Calculated properties

Task: estimate the DFT-r2SCAN result for trigonal Cs3HoNb2O8 (P-3m1).
Answer: splitting of the top two valence bands 0.00 eV

Q: What does DFT-r2SCAN give for monoclinic Cs2RuO2F4 (C2/m)?
A: The splitting of the top two valence bands is 1.62 eV.

Task: estimate the DFT-r2SCAN result for rhombohedral Pb4AlSb3O13 (R3m).
Answer: splitting of the top two valence bands 0.07 eV

Q: What does DFT-r2SCAN give for monoclinic Fr5TlF6 (C2/m)?
A: The splitting of the top two valence bands is 0.58 eV.

Q: What does DFT-r2SCAN give for wurtzite-stannite Li2CdGeS4?
A: The splitting of the top two valence bands is 0.01 eV.

Q: What does r2SCAN+rVV10 give for C14H19NO2 (P21)?
A: The splitting of the top two valence bands is 0.00 eV.

Q: What does DFT-r2SCAN give for hexagonal YGaO3 (P63cm)?
A: The splitting of the top two valence bands is 0.00 eV.

Q: What does r2SCAN+rVV10 give for Cs3K(TeO3)2 (P-3m1)?
A: The splitting of the top two valence bands is 0.00 eV.